First-principles data

Task: estimate the HSE result for the aluminum–vacancy complex (Al_Sn–V_O) in rutile SnO2 (space group #136).
Answer: net spin moment (charge +2) 1 μB and net spin moment (charge +1) 0 μB

Q: What does HSE give for Ga on Sb's site next to Ga on Sb's site in zinc-blende GaSb (space group F-43m)?
A: The net spin moment (charge -2) is 0 μB and the net spin moment (charge -3) is 1 μB.

Task: estimate the HSE result for the aluminum–fluorine complex (Al_Ge–F_O) in α-quartz GeO2 (remark: Al_Ge–F_O(-2) is lower with its parts further apart).
Answer: net spin moment (charge -2) 0 μB

Q: What does HSE give for the beryllium–carbon complex (Be_C–C_i) in cubic diamond (C) (remark: another spin is within 0.1 eV)?
A: The net spin moment (charge -2) is 0 μB.

Q: What does HSE give for Si on Ga's site next to a vacancy of In in InGaZnO4 (space group P2/m) (an ordered alloy) (remark: Si_Ga–v_In can rearrange into a lower defect)?
A: The net spin moment (charge -1) is 1 μB and the net spin moment (charge -2) is 0 μB.

Task: estimate the HSE result for Mn on Ga's site next to a vacancy of Ga in wurtzite GaN (space group P63mc) (remark: another spin is within 0.1 eV).
Answer: net spin moment (charge +2) 1 μB, net spin moment (charge +1) 2 μB, net spin moment (charge 0) 5 μB and net spin moment (charge -1) 2 μB

Task: estimate the HSE result for the beryllium–scandium complex (Be_Al–Sc_Al) in wurtzite AlN (space group #186).
Answer: net spin moment (charge +1) 2 μB, net spin moment (charge 0) 1 μB and net spin moment (charge -1) 0 μB

Q: What does HSE give for the aluminum–carbon complex (Al_In–C_O) in c-In2O3?
A: The net spin moment (charge +4) is 0 μB and the net spin moment (charge +2) is 0 μB.

Q: What does HSE give for the aluminum–carbon complex (Al_Ga–C_O) in β-Ga2O3 (space group #12) (remark: Al_Ga–C_O(+4) has rearranged away from the named sites)?
A: The net spin moment (charge +4) is 0 μB.

Task: estimate the HSE result for the antimony–tin complex (Sb_Si–Sn_Ge) in zinc-blende Si0.5Ge0.5 (ordered alloy).
Answer: net spin moment (charge +1) 0 μB

Q: What does HSE give for the carbon–fluorine complex (C_O–F_i) in monoclinic HfO2 (space group #14) (remark: C_O–F_i(+5) can rearrange into a lower defect; C_O–F_i(+5) may not be converged; C_O–F_i can rearrange into a lower defect)?
A: The net spin moment (charge +5) is 0 μB.

Q: What does HSE give for the aluminum–lithium complex (Al_Si–Li_i) in low quartz (SiO2)?
A: The net spin moment (charge +1) is 1 μB and the net spin moment (charge 0) is 0 μB.

Q: What does HSE give for the selenium–hydrogen complex (Se_P–H_i) in zinc-blende InP?
A: The net spin moment (charge +2) is 0 μB and the net spin moment (charge 0) is 0 μB.

Task: estimate the HSE result for the aluminum–magnesium complex (Al_Zr–Mg_Zr) in baddeleyite (ZrO2) (remark: the host may rearrange around Al_Zr–Mg_Zr(0)).
Answer: net spin moment (charge 0) 1 μB

Q: What does HSE give for the chlorine–carbon complex (Cl_C–C_i) in 4H-SiC (space group #186) (remark: Cl_C–C_i(+1) has rearranged away from the named sites)?
A: The net spin moment (charge +1) is 0 μB.

Q: What does HSE give for silicon at the yttrium position (Si_Y) in C-type Y2O3 (remark: some electrons of Si_Y(-2) may be the host's own)?
A: The net spin moment (charge -2) is 1 μB.